formula  theory  result
Th (100) [Fm3̄m]/Ta₃N₅ (001) [Cmcm]  r2SCAN+rVV10  shortest distance across 2.27 Å; interface dipole 0.490 eV
Ag₃Sn (100) [Pmmn]/Al₄C₃ (0001) [R3̄m]  r2SCAN+rVV10  shortest distance across 2.44 Å; interface dipole 0.839 eV
Fm-3m InTe(100) on P63mc AlN(0001)A, fit 2  r2SCAN+rVV10  shortest distance across 2.13 Å; interface dipole 1.73 eV
AuZn (100) [Pm3̄m]/Sc₂Si₂O₇ (010) [C2/m]  r2SCAN+rVV10  shortest distance across 1.98 Å; interface dipole 1.81 eV
Sn (100) [I4₁/amd]/Li₃N (112̄0) [P6/mmm]  r2SCAN+rVV10  shortest distance across 2.21 Å; interface dipole 1.35 eV
AuSn₄ (010) [Ccce]/Ba₂ZrO₄ (001) [I4/mmm]  r2SCAN+rVV10  shortest distance across 2.14 Å; interface dipole 2.51 eV
Co₂Si (001) [Pnma]/K₂Te (111) [Fm3̄m]  r2SCAN+rVV10  shortest distance across 2.55 Å; interface dipole 3.28 eV
VTc (111) [Pm3̄m]/GeS (100) [Pnma]  r2SCAN+rVV10  shortest distance across 2.37 Å; interface dipole -0.22 eV
ZrPtGe (100) [Pnma]/YPt₂ (100) [Fd3̄m]  r2SCAN+rVV10  shortest distance across 2.45 Å
P63/mmc Ru(0001) on Pbam Bi2Al4O9(010)  r2SCAN+rVV10  shortest distance across 2.35 Å; interface dipole 1.80 eV
Ti₂AlN (0001) [P6₃/mmc]/SrO₂ (001) [I4/mmm]  r2SCAN+rVV10  shortest distance across 1.86 Å; interface dipole 1.62 eV
YZn (110) [Pm3̄m]/MgO (100) [Fm3̄m]  r2SCAN+rVV10  shortest distance across 2.37 Å
Fm-3m YB12(111) on R-3m Y2C(0001)  r2SCAN+rVV10  shortest distance across 2.45 Å
Ba₂HfS₄ (001) [I4/mmm]/Si (111) [Fd3̄m], coincidence cell 3  r2SCAN+rVV10  shortest distance across 2.20 Å
TbMg (110) [Pm3̄m]/Bi₄Te₃ (011̄5) [R3̄m]  r2SCAN+rVV10  shortest distance across 2.67 Å; interface dipole -0.32 eV
Nb₄N₅ (001) [I4/m]/RuGe (100) [P2₁3]  r2SCAN+rVV10  shortest distance across 2.01 Å; interface dipole -1.62 eV
GeO₂ (101̄0) [P3₁21]/InGaO₃ (0001) [P6₃/mmc]  r2SCAN+rVV10  shortest distance across 1.73 Å; interface dipole 1.89 eV
P21212 Pd7Se4(100) on Fm-3m MgS(100)  r2SCAN+rVV10  shortest distance across 2.39 Å
Ti₃Al (0001) [P6₃/mmc]/Mg₃NF₃ (100) [Pm3̄m]  r2SCAN+rVV10  shortest distance across 2.02 Å; interface dipole 1.93 eV
ScAl₃ (110) [Pm3̄m]/ZrO₂ (110) [Pca2₁]  r2SCAN+rVV10  shortest distance across 1.80 Å; interface dipole 1.39 eV
PrH₂ (110) [Fm3̄m]/Sb₂Se₃ (101) [Pnma]  r2SCAN+rVV10  shortest distance across 2.88 Å; interface dipole -2.80 eV
Cd (101̄1) [P6₃/mmc]/AlSb (110) [F4̄3m]  r2SCAN+rVV10  shortest distance across 2.72 Å; interface dipole -0.419 eV
GeSe (001) [Pnma]/CrSi₂ (101̄0) [P6₂22]  r2SCAN+rVV10  shortest distance across 2.39 Å
I4/mmm MoSi2(110) on Fm-3m K2S(111)  r2SCAN+rVV10  shortest distance across 3.19 Å; interface dipole 1.60 eV
YSi₂ (101̄0) [P6/mmm]/InGaP₂ (001) [P4̄m2] [zincblende (100)]  r2SCAN+rVV10  shortest distance across 2.33 Å; interface dipole 0.59 eV
P6222 NbGe2(10-10) on Fddd Sc2Te3(001)  r2SCAN+rVV10  shortest distance across 2.72 Å; interface dipole -0.79 eV
Pnma Ni2Ge(101) on I4/mmm Bi2O2Se(103)  r2SCAN+rVV10  shortest distance across 1.97 Å
PrMg₂ (100) [Fd3̄m]/Si₃Ge (110) [P4̄m2] [diamond structure (100)]  r2SCAN+rVV10  shortest distance across 2.57 Å; interface dipole -1.63 eV
RuAl (111) [Pm3̄m]/Rb₂PbCl₆ (111) [Fm3̄m]  r2SCAN+rVV10  shortest distance across 2.52 Å; interface dipole -0.804 eV
KTaO₃ (110) [Pm3̄m]/V₂MoO₈ (010) [Cmm2]  r2SCAN+rVV10  shortest distance across 1.76 Å; interface dipole -1.23 eV
HoS (100) [Fm3̄m]/Ag₃PO₄ (100) [P4̄3n]  r2SCAN+rVV10  shortest distance across 2.15 Å; interface dipole -2.96 eV
C2 Ni5Ge3(110) on P-1 HfZrO4(101) [baddeleyite (-101)]  r2SCAN+rVV10  shortest distance across 1.87 Å; interface dipole 0.74 eV